Simulation summary

crystal  space group  system  functional  remark  result
YScAlN3  Imm2  lattice fixed to that of YScGaN3  DFT (r2SCAN)  -  mean nearest-neighbor separation 2.185 angstrom; ⟨d⟩ from the Al site to its 6 NNs 2.221 angstrom
YTl  Pm-3m  on the lattice of MgTl  DFT (PBEsol)  -  mean nearest-neighbor separation 3.133 angstrom; ⟨d⟩ from the Y site to its 8 NNs 3.133 angstrom
SrGaSiH  P3m1  under biaxial strain of -2% in the (0001) plane  DFT (PBEsol)  doubtful  mean nearest-neighbor separation 2.079 angstrom
BaSn (001) surface  Cmcm  d_slab = 9.5 Å  DFT (PBE)  -  mean nearest-neighbor separation 3.305 angstrom; distance between the top and bottom atomic planes of the slab 7.415 angstrom; shortest interatomic contact 2.917 angstrom
Hf2Al  I4/mcm  on the lattice of Hf2Ni  DFT (PBEsol)  -  mean nearest-neighbor separation 2.665 angstrom; ⟨d⟩ from the Al site to its 10 NNs 2.702 angstrom
NbH2  Fm-3m  lattice fixed to that of VH2  DFT (PBEsol)  -  mean nearest-neighbor separation 1.803 angstrom; ⟨d⟩ from the Nb site to its 8 NNs 1.803 angstrom
Ge5Si  P3m1  (11-20)-plane biaxial strain: +2.25%, cell clamped out of plane  DFT (PBEsol)  -  mean nearest-neighbor separation 2.464 angstrom; distance from germanium to the closest atom in its first coordination shell 2.448 angstrom; longest Ge bond length in the first coordination shell 2.512 angstrom
SbBr3  C2/m  sheet, thickness 1 layer  PBE+D3(BJ)  -  mean nearest-neighbor separation 2.829 angstrom; thickness t measured between outermost atomic centres 3.303 angstrom; a-axis length 6.993 angstrom